Computed values

According to GFN1-xTB (tight binding), anti-rutile Ti₂N has a unit-cell volume of 74.02 Å³ and a number of atoms in the cell of 6.
At the vdW-DF-cx level, tetragonal HfV₂N in P4/nmm shows a unit cell volume of 101.3 Å³ and a number of formula units Z of 2.
According to PET-OMat-S (machine-learned potential), NbFeSb in F-43m has a cell volume of 211.8 Å³ and a number of atoms in the cell of 12.
At the r2SCAN+rVV10 level, orthorhombic Tl₅Nb₂S₄Br₉ in Immm shows a cell volume of 1146 Å³ and a number of atoms in the cell of 40.